Calculated properties

* SrSn4 (R-3m): r2SCAN+rVV10 volume of the conventional unit cell (hexagonal axes) 505.3 Å³, number of atoms in the cell 15
* Ti3GaN4 (Pm-3m): PET-OMAD-S (machine-learned potential) volume of the conventional unit cell 74.91 Å³, number of atoms in the cell 8, volume per atom 9.364 Å³
* CdMgSSe (P3m1, No. 156): DFT (PBE) volume of the conventional unit cell 210.6 Å³, number of atoms in the cell 8
* H4NiSr2 (Pnma, No. 62): DFT (r2SCAN) volume of the conventional unit cell 373.5 Å³, number of atoms in the cell 28
* FeLaN2 (P3121, No. 152): DFT (r2SCAN) volume of the conventional unit cell 177.1 Å³, number of atoms in the cell 12
* GeO8Ti3 (Cmmm, No. 65): DFT (r2SCAN) volume of the conventional unit cell (Z = 2) 243.4 Å³
* Li7O2F3 (P3m1): DFT (r2SCAN) volume of the conventional unit cell 107.0 Å³, number of formula units Z 1, volume per atom 8.920 Å³
* Au2CuZn2Zr (C2/m, No. 12): AM05 volume of the conventional unit cell 191.2 Å³, number of formula units Z 2
* TiNb2N3 (P-6m2): DFT (PBE) volume of the conventional unit cell 63.74 Å³, number of formula units Z 1
* AlGa3N4 (P3m1, No. 156): MACE-MPA-0 (machine-learned potential) volume of the conventional unit cell 91.54 Å³, number of formula units Z 1
* bcc Fe (Im-3m): DFT (r2SCAN) volume of the conventional unit cell 23.54 Å³, number of atoms in the cell 2
* neptunium triiodide (NpI3) (P63/m, No. 176): MS0 volume of the conventional unit cell 309.5 Å³, number of formula units Z 2